First-principles data

1. hexagonal intermetallic DyMgIn (space group P-62m): r2SCAN with spin–orbit coupling (remark: The undoped crystal's own electrons and holes change the coefficient by 10 μV/K or more up to 10²⁰ per cm³ at 300 K, up to 10²¹ at 600 K and up to 10²¹ at 900 K, and the second set's often at heavier doping and lower temperature too. Those values, of which some even have their sign reversed, hang on the overlap, and on giving electrons and holes the same relaxation time. r2SCAN can close a real gap. In the DFT code and without spin-orbit coupling, HSE06 gives these bands no gap) undoped conductivity over relaxation time (a, 300 K) 40 ×10¹⁸ per Ω m s, undoped conductivity over relaxation time (a, 600 K) 41 ×10¹⁸ per Ω m s, undoped conductivity over relaxation time (a, 900 K) 44 ×10¹⁸ per Ω m s, undoped conductivity over relaxation time (c, 300 K) 100 ×10¹⁸ per Ω m s, undoped conductivity over relaxation time (c, 600 K) 100 ×10¹⁸ per Ω m s, undoped conductivity over relaxation time (c, 900 K) 100 ×10¹⁸ per Ω m s
2. orthorhombic Al5Sb3Te3 (space group Pmm2): r2SCAN with spin–orbit coupling (remark: The undoped crystal's own electrons and holes change the coefficient by 10 μV/K or more up to 10¹⁸ per cm³ at 900 K, and the second set's often at heavier doping and lower temperature too. Those values hang on the gap, and on giving electrons and holes the same relaxation time. r2SCAN usually makes a gap too narrow. HSE06 gives these bands a gap of 1.43 eV) undoped conductivity over relaxation time (a, 600 K) 0.00020 ×10¹⁸ per Ω m s, undoped conductivity over relaxation time (a, 900 K) 0.015 ×10¹⁸ per Ω m s, undoped conductivity over relaxation time (b, 600 K) 5.1e-05 ×10¹⁸ per Ω m s, undoped conductivity over relaxation time (b, 900 K) 0.0040 ×10¹⁸ per Ω m s, undoped conductivity over relaxation time (c, 600 K) 7.6e-05 ×10¹⁸ per Ω m s, undoped conductivity over relaxation time (c, 900 K) 0.0059 ×10¹⁸ per Ω m s
3. Sr3GeO (space group Pnma): r2SCAN with spin–orbit coupling (remark: The undoped crystal's own electrons and holes change the coefficient by 10 μV/K or more up to 10¹⁸ per cm³ at 600 K and up to 10¹⁹ at 900 K, and the second set's often at heavier doping and lower temperature too. Those values hang on the gap, and on giving electrons and holes the same relaxation time. r2SCAN usually makes a gap too narrow. HSE06 gives these bands a gap of 0.70 eV) undoped conductivity over relaxation time (c, 600 K) 0.018 ×10¹⁸ per Ω m s, undoped conductivity over relaxation time (c, 900 K) 0.21 ×10¹⁸ per Ω m s
4. monoclinic Ag2HgSnTe3S (space group Cm): r2SCAN with spin–orbit coupling (remark: The undoped crystal's own electrons and holes change the coefficient by 10 μV/K or more up to 10¹⁸ per cm³ at 300 K, up to 10¹⁹ at 600 K and up to 10²⁰ at 900 K, and the second set's often at heavier doping and lower temperature too. Those values, of which some even have their sign reversed, hang on the gap, and on giving electrons and holes the same relaxation time. r2SCAN usually makes a gap too narrow. HSE06 gives these bands a gap of 0.43 eV) undoped conductivity over relaxation time (best conducting, 300 K) 0.067 ×10¹⁸ per Ω m s, undoped conductivity over relaxation time (best conducting, 600 K) 0.77 ×10¹⁸ per Ω m s, undoped conductivity over relaxation time (best conducting, 900 K) 2.5 ×10¹⁸ per Ω m s, undoped conductivity over relaxation time (second, 300 K) 0.049 ×10¹⁸ per Ω m s, undoped conductivity over relaxation time (second, 600 K) 0.60 ×10¹⁸ per Ω m s, undoped conductivity over relaxation time (second, 900 K) 2.0 ×10¹⁸ per Ω m s
5. monoclinic TiGeTe6 (space group C2/m): HSE06 with spin–orbit coupling undoped conductivity over relaxation time (300 K) 0.00029 ×10¹⁸ per Ω m s, undoped conductivity over relaxation time (600 K) 0.098 ×10¹⁸ per Ω m s, undoped conductivity over relaxation time (900 K) 0.82 ×10¹⁸ per Ω m s
6. hexagonal yttrium aluminum carbide YAl3C3 (space group P6_3/mmc): r2SCAN with spin–orbit coupling (remark: The undoped crystal's own electrons and holes change the coefficient by 10 μV/K or more up to 10¹⁸ per cm³ at 300 K, up to 10¹⁹ at 600 K and up to 10²⁰ at 900 K, and the second set's often at heavier doping and lower temperature too. Those values, of which some even have their sign reversed, hang on the gap, and on giving electrons and holes the same relaxation time. r2SCAN usually makes a gap too narrow. HSE06 gives these bands a gap of 0.60 eV) undoped conductivity over relaxation time (300 K) 0.032 ×10¹⁸ per Ω m s, undoped conductivity over relaxation time (600 K) 0.71 ×10¹⁸ per Ω m s, undoped conductivity over relaxation time (900 K) 2.5 ×10¹⁸ per Ω m s
7. tetragonal bismuth palladium oxide Bi2PdO4 (space group P4/ncc): HSE06 with spin–orbit coupling undoped conductivity over relaxation time (a, 900 K) 0.0015 ×10¹⁸ per Ω m s, undoped conductivity over relaxation time (c, 900 K) 0.0044 ×10¹⁸ per Ω m s
8. half-Heusler NdPdBi: r2SCAN with spin–orbit coupling (remark: The undoped crystal's own electrons and holes change the coefficient by 10 μV/K or more up to 10¹⁹ per cm³ at 300 K, up to 10¹⁹ at 600 K and up to 10²⁰ at 900 K, and the second set's often at heavier doping and lower temperature too. Those values, of which some even have their sign reversed, hang on the gap, and on giving electrons and holes the same relaxation time. In the DFT code and without spin-orbit coupling, HSE06 gives these bands a gap of 0.35 eV) undoped conductivity over relaxation time (300 K) 0.34 ×10¹⁸ per Ω m s, undoped conductivity over relaxation time (600 K) 2.6 ×10¹⁸ per Ω m s, undoped conductivity over relaxation time (900 K) 6.2 ×10¹⁸ per Ω m s
9. CuZn3InS5 (space group P1): r2SCAN with spin–orbit coupling (remark: The undoped crystal's own electrons and holes change the coefficient by 10 μV/K or more up to 10¹⁸ per cm³ at 900 K, and the second set's often at heavier doping and lower temperature too. Those values hang on the gap, and on giving electrons and holes the same relaxation time. r2SCAN usually makes a gap too narrow. HSE06 gives these bands a gap of 2.18 eV) undoped conductivity over relaxation time (best conducting, 900 K) 0.0030 ×10¹⁸ per Ω m s, undoped conductivity over relaxation time (second, 900 K) 0.0025 ×10¹⁸ per Ω m s, undoped conductivity over relaxation time (third, 900 K) 0.0024 ×10¹⁸ per Ω m s
10. MoSi2-type OsAl2: HSE06 with spin–orbit coupling undoped conductivity over relaxation time (600 K) 0.00050 ×10¹⁸ per Ω m s, undoped conductivity over relaxation time (900 K) 0.029 ×10¹⁸ per Ω m s
11. rhombohedral AgSn2TeS3 (space group R-3m): r2SCAN with spin–orbit coupling (remark: The undoped crystal's own electrons and holes change the coefficient by 10 μV/K or more up to 10¹⁹ per cm³ at 300 K, up to 10²⁰ at 600 K and up to 10²¹ at 900 K, and the second set's often at heavier doping and lower temperature too. Those values, of which some even have their sign reversed, hang on the gap, and on giving electrons and holes the same relaxation time. r2SCAN usually makes a gap too narrow. HSE06 gives these bands a gap of 0.49 eV) undoped conductivity over relaxation time (a, 300 K) 0.14 ×10¹⁸ per Ω m s, undoped conductivity over relaxation time (a, 600 K) 1.9 ×10¹⁸ per Ω m s, undoped conductivity over relaxation time (a, 900 K) 5.8 ×10¹⁸ per Ω m s, undoped conductivity over relaxation time (c, 300 K) 0.41 ×10¹⁸ per Ω m s, undoped conductivity over relaxation time (c, 600 K) 4.1 ×10¹⁸ per Ω m s, undoped conductivity over relaxation time (c, 900 K) 9.8 ×10¹⁸ per Ω m s
12. tetragonal BaGe2As2 (space group P4_2mc): HSE06 with spin–orbit coupling undoped conductivity over relaxation time (a, 600 K) 0.0055 ×10¹⁸ per Ω m s, undoped conductivity over relaxation time (a, 900 K) 0.095 ×10¹⁸ per Ω m s, undoped conductivity over relaxation time (c, 600 K) 0.0037 ×10¹⁸ per Ω m s, undoped conductivity over relaxation time (c, 900 K) 0.062 ×10¹⁸ per Ω m s